Simulation summary

With DFT-PBEsol, we obtain for tetragonal TiWZn4 (No. 123) a unit cell volume of 85.44 Å³ and a number of formula units Z of 1. Calculations on monoclinic CrFe4 (No. 12) with MEAM (force field) yield a unit cell volume of 117.9 Å³, a number of formula units Z of 2 and a volume per atom of 11.79 Å³. With PET-OMat-S (machine-learned potential), we obtain for monoclinic Co2Fe4Ni3 (No. 12) a unit cell volume of 201.2 Å³, a number of atoms in the cell of 18 and a volume per atom of 11.18 Å³. With DFT-r2SCAN, we obtain for rhombohedral AlMg2O8Sc3 (No. 166) a unit cell volume (hexagonal axes) of 477.2 Å³, a number of formula units Z of 3 and a volume per atom of 11.36 Å³. Calculations on FePt2Ni (P4/mmm) with DFT-r2SCAN yield a unit cell volume of 54.10 Å³ and a number of formula units Z of 1. Calculations on tetragonal CrFe3Ta4 (No. 123) with DFT-r2SCAN (remark: doubtful) yield a unit cell volume of 115.8 Å³ and a number of formula units Z of 1. With r²SCAN+rVV10, we obtain for monoclinic C4Na3Pt2Rb (No. 5) a unit cell volume of 834.0 Å³ and a number of atoms in the cell of 40. Calculations on NaClO4·H2O (C2/c) with r²SCAN+rVV10 yield a unit cell volume of 420.5 Å³ and a number of formula units Z of 4. Calculations on cubic Al3LiP2S2 (No. 216) with DFT-r2SCAN yield a unit cell volume (64 atoms) of 1275 Å³. With r²SCAN+rVV10, we obtain for monoclinic Ag2BaS2Se2Si (No. 5) a unit cell volume of 386.4 Å³, a number of atoms in the cell of 16 and a volume per atom of 24.15 Å³. Calculations on trigonal F6MgSn (No. 149) with r²SCAN+D3(BJ) yield a unit cell volume (8 atoms) of 98.18 Å³. Calculations on rhombohedral Ba2O6ThTi (No. 148) with DFT-r2SCAN yield a unit cell volume (hexagonal axes) of 462.9 Å³ and a number of atoms in the cell of 30.